HSEsol gives rock-salt ZrC (Fm-3m) a volume of the unit cell of 101.6 Å³ and a number of formula units Z of 4.
r2SCAN predicts that VW4C4N (P3m1) has a unit cell volume of 101.0 Å³, a number of atoms in the cell of 10 and a volume per atom of 10.10 Å³.
HSE06 predicts that SiGe3C4 (Cm) has a cell volume of 366.2 Å³, a number of atoms in the cell of 32 and a volume per atom of 11.44 Å³.
SevenNet-0 (machine-learned potential) gives Nb2AsP (Imm2) a cell volume V of 137.3 Å³ and a number of formula units Z of 2.
r2SCAN gives TiVSnC (P63mc) a unit cell volume (8 atoms) of 113.4 Å³ and a volume per atom of 14.18 Å³.
rev-vdW-DF2 predicts that W2S3Se (P2/m) has a unit cell volume of 223.7 Å³, a number of atoms in the cell of 12 and a volume per atom of 18.64 Å³.
r2SCAN predicts that NaLaP2O7 (Pnma) has a cell volume V (44 atoms) of 586.5 Å³.
LDA gives rhombohedral GeSe (R3m) a unit cell volume (hexagonal axes, Z = 3) of 127.7 Å³ and a volume per atom of 21.29 Å³.